Calculations on a film of orthorhombic RbO (001) on cubic BaSnO$_3$ (110) with r²SCAN+rVV10 yield a work of separation W$_{sep}$ of 0.671 J m⁻², a minimum interfacial distance of 3.03 Å and an interfacial dipole of -3.05 eV.

With DFT (r2SCAN), we obtain for CaRhIr2Al4 (R-3m) a real relative permittivity (n² − k²) at 633 nm of 0.94 and an imaginary part of the dielectric function at 633 nm of 21.

With DFT (r2SCAN), we obtain for Al4 V2 Zr1 (I4/mmm) a real relative permittivity (n² − k²) at 633 nm of 8.0 and an imaginary part of the dielectric function at 633 nm of 23.

Calculations on P1 Zr3(130) surface (P4$_2$/n) with DFT (r2SCAN) yield a γ$_{surf}$ of 1.9 J m⁻².

With DFT (r2SCAN), we obtain for C1 N2 Y6(10$\bar{1}$) surface (C2/m) a γ$_{surf}$ of 1.2 J m⁻².

With DFT (r2SCAN), we obtain for Ag1 Ca6 In2 (P4$_2$/mnm) a silver 4d occupation number per atom of 9.9, a band center ε_4d − E$_F$ of occupied Ag states of -5.20 eV, an indium 5s occupation number per atom of 1.6, a band center ε_5s − E$_F$ of occupied In states of -5.31 eV, an indium 5p occupation number per atom of 3.8 and a band center ε_5p − E$_F$ of occupied In states of -1.26 eV.

With r²SCAN+rVV10, we obtain for In1 S3 Sc1(001) surface (P2$_1$/m) a VBM depth below vacuum of 7.0 eV.

With r²SCAN+rVV10, we obtain for Ba2 Cr1 In1 Te5 (Cmc2$_1$) a modulus of rigidity (G) of 16.7 GPa, an E of 42.8 GPa, a ν of 0.28, a ρ of 5.80 g/cm3, a bulk modulus B of 31.5 GPa and a universal anisotropy index A^U of 0.65.